- WC-type niobium mononitride: AM05 cell volume V 21.58 Å³, number of atoms in the cell 2
- monoclinic Y4GaInN6 (C2/m, monoclinic): r2SCAN cell volume V 325.7 Å³, number of formula units Z 2
- monoclinic CoPt5GeSi5 (Pm, monoclinic): PET-OMat-S (machine-learned potential) cell volume V (12 atoms) 174.2 Å³, volume per atom 14.52 Å³
- W2MoS6 (Cm): GFN1-xTB (tight binding) (remark: doubtful: it relaxed to a cell whose proportions differ from the given one's by over 8%) cell volume V 307.3 Å³, number of formula units Z 2, volume per atom 17.07 Å³
- trigonal SrPrIO6 (P-31c, trigonal): r²SCAN0 cell volume V (18 atoms) 279.4 Å³
- orthorhombic Y2ScRh3Ni3In3 (Imm2, orthorhombic): PBEsol cell volume V (Z = 2) 399.4 Å³
- Li2AlCoO4 (P2/m): HSE06 cell volume V (Z = 1) 63.42 Å³, volume per atom 7.928 Å³
- hexagonal strontia (P6_3/mmc, hexagonal): r2SCAN cell volume V 67.64 Å³, number of atoms in the cell 4
- rhombohedral LaH2Br (R-3m, rhombohedral): r²SCAN+D3(BJ) cell volume V (hexagonal axes, Z = 6) 446.4 Å³
- monoclinic Rb6Br5 (C2/m, monoclinic): r²SCAN+rVV10 cell volume V 970.2 Å³, number of formula units Z 2
- β-elemental tin (I4_1/amd, tetragonal): LDA cell volume V 104.1 Å³, number of atoms in the cell 4
- trigonal Lu2Bi2AsCl (P3m1, trigonal): r²SCAN+rVV10 cell volume V 338.3 Å³, number of formula units Z 2
- monoclinic Ba15YZr4Ti12O48 (Cm, monoclinic): r2SCAN cell volume V 2149 Å³, number of atoms in the cell 160, volume per atom 13.43 Å³
- monoclinic C7H4Cl2O (P2_1, monoclinic): r²SCAN+rVV10 cell volume V 337.0 Å³, number of formula units Z 2
- GeSi5 (Cm): Tersoff (force field) cell volume V (Z = 4) 538.1 Å³
- FeCrO3 (R-3): r2SCAN cell volume V (hexagonal axes, 60 atoms) 588.6 Å³, volume per atom 9.810 Å³
- orthorhombic MgHfPt4Ga2 (Amm2, orthorhombic): MACE-MPA-0 (machine-learned potential) cell volume V (Z = 2) 267.8 Å³, volume per atom 16.74 Å³
- AgAlSe2 (P-4m2): PBEsol cell volume V 96.32 Å³, number of formula units Z 1, volume per atom 24.08 Å³
- VSSe (P-6m2): PBE+D3(BJ) cell volume V (Z = 2) 106.3 Å³
- orthorhombic PrCoBi (Pnma, orthorhombic): PBE cell volume V (Z = 4) 277.4 Å³
- tetragonal SmCu2Ge2 (I4/mmm, tetragonal): r2SCAN cell volume V 170.9 Å³, number of atoms in the cell 10
- monoclinic Ag4Hg2Sn2SeS3Te4 (Cm, monoclinic): PET-OMAD-S (machine-learned potential) cell volume V 915.6 Å³, number of formula units Z 2, volume per atom 28.61 Å³
- BaSrSn2Se4 (P2/m): r2SCAN cell volume V 247.1 Å³, number of formula units Z 1
- cubic Ba24CrW7O48 (Fm-3m, cubic): HSE06 cell volume V 5472 Å³, number of atoms in the cell 320, volume per atom 17.10 Å³
- orthorhombic Fe2PtNi9 (Cmmm, orthorhombic): PBEsol cell volume V 263.2 Å³, number of atoms in the cell 24
- orthorhombic barium magnesium tetrafluoride (Cmc2_1, orthorhombic): HSE06+D3 cell volume V (Z = 4) 342.2 Å³
- orthorhombic KCd4P3 (Cmcm, orthorhombic): r2SCAN cell volume V 822.1 Å³, number of atoms in the cell 32, volume per atom 25.69 Å³
- CaOCl (C2/m): MACE-MPA-0+D3(BJ) (machine-learned potential) cell volume V (12 atoms) 232.5 Å³
- K2SnSi3As6 (C2/c): r2SCAN cell volume V (96 atoms) 2573 Å³
- tetragonal MnRh2Ga4 (P4/mmm, tetragonal): r2SCAN cell volume V 104.6 Å³, number of formula units Z 1
- orthorhombic Cd5Sn3S8 (Pmm2, orthorhombic): PBEsol cell volume V (Z = 1) 338.2 Å³
- tetragonal Ni6AlGe (P4/mmm, tetragonal): r2SCAN cell volume V (Z = 1) 87.92 Å³